First-principles data

Compound, Symmetry, System, Method, Result
ordered Cd0.5Zn0.5Se, #115, -, "PBEsol, with HSE06's band energies", "acoustic-mode share of the resistance to electron transport, to the nearest 5 percent 0.00 %; electron transport lifetime τ_tr 61 fs; electron mobility μ_e along the most favorable axis, from full electron–phonon matrix elements 840 cm²/Vs; absolute value of the Seebeck coefficient S at n = 10¹⁸ cm⁻³ (n-type, same model) 210 μV K⁻¹; HSE06 electron DOS effective mass 0.12 mₑ; ρ_acoustic/ρ_total for holes, to the nearest 5% 5 %"
Ga2SiTe, I-42d, carriers: electrons, "PBEsol, with HSE06's band energies", "acoustic-mode share of the resistance to electron transport, to the nearest 5 percent 5 %; HSE06 electron DOS effective mass 0.85 mₑ"